Compound & Space group & System & Functional & Remark & Result & expt. \\
\hline
γ-titanium aluminide & #123 & Te in dilute solid solution & DFT-r2SCAN & it replaces Al; with a chemical potential of -0.74 eV for the replaced atom & solution energy relative to the elemental solute -0.17 eV & - \\
CaRuFeGe$_2$ & #119 & - & PBEsol+DMFT & - & largest persistent d-electron local moment in the paramagnet 1.447 Bohr magnetons; maximum instantaneous local moment of a d shell 2.132 Bohr magnetons; m*/m$_{band}$ 2.618 & - \\
CoPdNi3 & Imm2 & - & MACE-MPA-0 (machine-learned potential) & - & E$_{form}$ 0.04 eV per atom & - \\
(10-14) CsSmS$_2$ surface & #166 & outermost layer S, subsurface CsSm, from the bulk band edges & r²SCAN+rVV10 & 4f levels left out & conduction band minimum below the vacuum level 2.33 eV & - \\
HfMnAu$_4$ & #123 & - & DFT-r2SCAN & - & 5d-projected local density of states at the Fermi level per eV per hafnium atom 0.80; 3d-projected local density of states at the Fermi level per eV per manganese atom 0.16; 5d-projected local density of states at the Fermi level per eV per gold atom 0.057 & - \\
orpiment (arsenic trisulfide) & - & holes in the valence band & r²SCAN+SOC & - & maximum S²σ/τ at 300 K 8.2 ×10¹⁰ W/(m K² s); maximum S²σ/τ at 600 K 18 ×10¹⁰ W/(m K² s); maximum S²σ/τ at 900 K 25 ×10¹⁰ W/(m K² s) & - \\
C$_8$H$_{18}$S$_2$Te & #15 & - & r²SCAN+rVV10 shifted to the HSE06 gap & - & refractive index at 589 nm nearly parallel to a* 1.76; RI at 589 nm (along b) 1.89; refractive index at 589 nm at 6° to the c axis 2.06 & - \\
pyrochlore scandium disilicate & #227 & -3% biaxial strain in (111), no Poisson relaxation & DFT-PBEsol & - & lowest zone-center optical phonon frequency (negative if imaginary) 74.12 1/cm; average ε$_∞$ 4.405; polarization-averaged long-wavelength refractive index 2.099; optical anisotropy Δn (n$_e$ − n$_o$) 0.006 & unstrained Sc2Si2O7 (C2/m): refractive index 1.803 (at 589 nm, greatest principal value) \\